DFT results

Compound, Space group, Case, Functional, Result, lab value
wurtzite CdS, "P6₃mc, No. 186", under 6 GPa, DFT-PBEsol, electron effective mass m* 0.13 m_e, "CdS (hexagonal, P63mc) at ambient pressure: electron mass 0.21 m_e"
V₂MnO₅, "C2/c, No. 15", -, r²SCAN+U, volumetric mass density 4.23 g/cm3; ΔE vs. competing phases 74 meV atom⁻¹, -
VCr₃O₈, "Immm, No. 71", -, r²SCAN+U, net magnetization 0.58 μB/atom, -
AgKH₂, "I4̄2d, No. 122", -, hybrid DFT (HSE06), net magnetization 0.00 μB/atom, -